Within SOGGA11, a neutral Sn-on-Mg antisite (Sn_Mg) (site 1 of 2) in Mg₂PbSnSe₄ (No. 25) (32-atom cell) is found to have a computed energy of the lowest unoccupied state relative to the highest occupied state of 0.000 eV.
Sr₂Ir₃PdGe₄ (No. 115) was studied in DFT (r2SCAN), where its computed band gap including spin-orbit coupling equals 0.00 eV.
Within hybrid DFT (HSE06), NaNpO₂(AsO₄) (No. 2) is found to have a largest absolute integrated magnetization in any Np atomic sphere of 0.82 μ_B.
FeIrCu2 (P4mm) was studied in PET-OMat-S (machine-learned potential) (remark: not the ground state), where its frequency of the lowest Γ-point optical mode (negative values denote imaginary frequencies) equals 117.7 cm⁻¹.
Within GFN1-xTB (tight binding), Cu₂ZnBr₄ (No. 121) (remark: doubtful) is found to have a directionally averaged hole effective mass (harmonic mean) of 3.320 m_0.
Within DFT (r2SCAN), MgScRhO₄ (No. 74) is found to have a convex hull distance ΔE_hull of 9 meV per atom, an E_coh per atom of 5.76 eV per atom and a ρ of 4.92 g/cc.
alluaudite-like NaCo₃(HAsO₄)₂(AsO₄) was studied in r2SCAN+U, where its convex hull distance ΔE_hull equals 0.0 meV per atom and its ρ equals 4.41 g/cc.
LaCoTeO₆ (No. 149) was studied in r2SCAN+U, where its elastic constant C11 equals 273 GPa, its elastic constant C12 equals 127 GPa, its elastic constant C13 equals 103 GPa, its elastic constant C33 equals 208 GPa, its elastic constant C44 equals 62.6 GPa and its elastic constant C15 equals -26.8 GPa.
Within DFT (r2SCAN), CaY₂Sn₂ (No. 127) is found to have a free-carrier plasma frequency of 1.99 eV, a root-mean-square Fermi velocity of 3.36 ×10⁵ m/s, a ρ0 × λ of 43.2 ×10⁻¹⁶ Ω m², a plasma frequency along the direction where it is lowest of 1.94 eV, a max. plasma freq. of 2.09 eV and a resistivity–mean free path product along the best axis of 38.4 ×10⁻¹⁶ Ω m².
Y3Cu4Au2 (C2/m) was studied in DFT (r2SCAN), where its lightness (L*) equals 86, its CIELAB a* (+ red, − green) equals 0.00, its CIE b* equals 27 and its CIE 1976 a,b chroma equals 27.
ScMg2Pd (Cmcm) was studied in DFT (r2SCAN), where its bulk elastic modulus equals 69 GPa.
Within hybrid DFT (HSE06), Sr2MgAs2 (Ibam) (temperature: 300) is found to have a κph at room temperature along the most thermally conductive direction, from the BTE at the HSE06 level of 2.79 W m-1 K-1, a Tr(κL)/3 of the isotope-pure crystal at room temperature from the phonon Boltzmann equation with HSE06 of 2.30 W m-1 K-1, a relative contribution of four-phonon processes to the scattering of heat-carrying modes at room temperature, from the Boltzmann transport equation with HSE06 of 8.7 %, a mean free path above which phonons carry half of the heat at room temperature (Boltzmann transport, HSE06) of 12.7 nm, a HSE06 lattice thermal conductivity in the a direction at room temperature from the phonon BTE of 2.22 W m-1 K-1 and a κL along b at room temperature (BTE, HSE06) of 1.83 W m-1 K-1.
Within PBEsol with spin–orbit coupling, BaIrGe₃ (No. 107) is found to have an ωp of 3.8 eV, a square root of the mean-square Fermi velocity of 0.57 ×10⁶ m/s, a sum of the spin-up and spin-down DOS at the Fermi energy of 0.34 per eV per atom, an Eliashberg coupling constant λ of 0.36, a transport electron-phonon coupling constant of 0.34 and a λtr-weighted median phonon energy of 14 meV.
Sr₂ScF₇ (No. 14) was studied in DFT (r2SCAN), where its formation energy from the elements equals -4.28 eV per atom.
La₂Pd₆Ga (No. 166) was studied in DFT (r2SCAN), where its real part of the dielectric function at 633 nm equals 8.0 and its dielectric loss factor ε″ at 633 nm wavelength equals 18.
Within r2SCAN+rVV10 with HSE06 band edges, vanadium on the Sn site in Mg₂SnSiAs₄ (No. 82) (in the growth that favours it most) is found to have a formation energy with the Fermi level at midgap of 1.45 eV.